LaBiO2Br2 [P4mm]; r2SCAN+rVV10; formation energy relative to the convex hull: 25 meV per atom; atomization energy per atom: 4.87 eV atom⁻¹; mass density: 7.15 g/cm3; formation energy with SOC: -2.217 eV atom⁻¹